r²SCAN gives Sc$_{3}$ZnN in R$\bar{3}$c, no. 167 an energy above hull of 0.0 meV/atom, a cohesive energy of 4.78 eV/atom, a states at Fermi level of 0.09 per eV per atom, an unenhanced Sommerfeld coefficient of 1.10 mJ/(mol K²) and a density of 4.25 g/cm³.

r²SCAN gives LaB$_{5}$O$_{9}$ in P2$_{1}$/c, no. 14 an isochoric heat capacity (50 K) of 24 J/(mol K), an isochoric heat capacity (100 K) of 68 J/(mol K), an isochoric heat capacity (200 K) of 140 J/(mol K), an isochoric heat capacity (298 K) of 196 J/(mol K), an isochoric heat capacity (600 K) of 296 J/(mol K) and an isochoric heat capacity (1000 K) of 340 J/(mol K).

r²SCAN predicts that NaIO$_{3}$ in Pnma, no. 62 has an isochoric heat capacity (50 K) of 24.5 J/(mol K), an isochoric heat capacity (100 K) of 54.0 J/(mol K), an isochoric heat capacity (200 K) of 84.5 J/(mol K), an isochoric heat capacity (298 K) of 99.5 J/(mol K), an isochoric heat capacity (600 K) of 116.0 J/(mol K) and an isochoric heat capacity (1000 K) of 121.5 J/(mol K). Measurements on it find a heat capacity of 92.1 J/(mol K) (298 K).

r²SCAN gives CoZn$_{5}$ in P$\bar{6}$2m, no. 189 an energy above hull of 83 meV/atom, a cohesive energy of 2.00 eV/atom, a states at Fermi level of 0.32 per eV per atom, an unenhanced Sommerfeld coefficient of 4.56 mJ/(mol K²) and a density of 8.15 g/cm³.